Formula & Space group & Functional & Remark & Result \\
\hline
triclinic Cs4IrOS3 & #1 & DFT-PBEsol & not the ground state & density 4.960 g cm⁻³; average nearest-neighbor distance 2.570 angstrom; unit-cell edge length a 6.684 angstrom; length of lattice vector b 6.731 angstrom; unit cell dimension c 6.860 angstrom; mean O NN distance 1.875 angstrom \\
orthorhombic ordered RbAgSe0.5S0.5 & #38 & r²SCAN+rVV10 & - & electron density-of-states effective mass 0.55 mₑ; effective conduction band density of states (300 K) 1e+19 per cm³; splitting between the lowest and second-lowest conduction bands 0.16 eV; effective mass of holes 1.4 mₑ; density-of-states mass md* for holes 1.8 mₑ; effective valence band density of states (300 K) 6.3e+19 per cm³ \\